## Ba2Si3O8 (P21/c), Al on Si's site, site 4e at 0.47 0.68 0.31, in the growth that favours it most
r2SCAN with HSE06 band edges results
formation energy at the VBM for charge state +1: 3.04 eV
formation energy at the VBM for charge state 0: 2.27 eV
formation energy at the VBM for charge state -1: 3.52 eV

## triclinic Tl2SiS3 (P-1, #2), substitutional phosphorus impurity at the silicon site (P_Si), in the growth limit that most favours this defect
r2SCAN+rVV10 with HSE06 band edges results
formation energy at the VBM for charge state +1: -0.63 eV
formation energy at the VBM for charge state 0: 1.22 eV
formation energy at the VBM for charge state -1: 2.21 eV

## MgBe2Te3 (Cc), Te vacancy, site 4a at 0.36 0.23 0.63, in the growth that favours it most
r2SCAN+rVV10 with HSE06 band edges results
remark: further charges may be stable
formation energy at the VBM for charge state +2: 0.74 eV
formation energy at the VBM for charge state +1: 1.96 eV
formation energy at the VBM for charge state 0: 3.31 eV
formation energy at the VBM for charge state -1: 5.69 eV
formation energy at the VBM for charge state -2: 8.13 eV
formation energy at the VBM for charge state -3: 11.29 eV

## orthorhombic Ca5Ga2Sb6 (Pbam, #55), substitutional tellurium impurity at the antimony site (Te_Sb), 4h site at (0.16, 0.09, 0.5), under the most favorable growth conditions for the defect
r2SCAN+rVV10 with HSE06 band edges results
formation energy at the VBM for charge state +1: 0.63 eV
formation energy at the VBM for charge state 0: 0.99 eV
formation energy at the VBM for charge state -1: 1.42 eV

## triclinic Pb6B10O21 (P-1, #2), boron vacancy defect (Vac_B), Wyckoff position 2i (0.28, 0.83, 0.24), at the chemical potential limit that most favours the defect
r2SCAN with HSE06 band edges results
remark: further charges may be stable
formation energy at the VBM for charge state +1: 2.12 eV
formation energy at the VBM for charge state 0: 3.54 eV
formation energy at the VBM for charge state -1: 5.03 eV
formation energy at the VBM for charge state -2: 6.43 eV
formation energy at the VBM for charge state -3: 8.35 eV

## perovskite YGaO3 (Pnma, #62), yttrium antisite on the gallium site (Y_Ga), in the growth limit that most favours this defect
r2SCAN with HSE06 band edges results
formation energy at the VBM for charge state +2: 1.51 eV
formation energy at the VBM for charge state +1: 0.73 eV
formation energy at the VBM for charge state 0: 1.54 eV

## 3C-SiC (F-43m, #216), substitutional copper impurity at the silicon site (Cu_Si), in the growth limit that most favours this defect
r2SCAN with HSE06 band edges results
formation energy at the VBM for charge state +1: 4.35 eV
formation energy at the VBM for charge state 0: 4.64 eV
formation energy at the VBM for charge state -1: 6.24 eV
formation energy at the VBM for charge state -2: 8.45 eV
formation energy at the VBM for charge state -3: 11.40 eV

## monoclinic CuCdGaS3 (Cm, #8), sulfur vacancy defect (Vac_S), Wyck. 2a, frac. coords. 0.51 0 0.23, most defect-favoring growth limit
r2SCAN with HSE06 band edges results
formation energy at the VBM for charge state +2: 1.19 eV
formation energy at the VBM for charge state 0: 1.48 eV
formation energy at the VBM for charge state -1: 3.15 eV
formation energy at the VBM for charge state -2: 4.85 eV